Calculated properties

Q: What does DFT (r2SCAN) give for the cubic AsLa₃Te₃ (1 0 0) surface (P2₁3)?
A: The H₂ adsorption energy ΔE_ads in the molecular state from r2SCAN is -0.17 eV.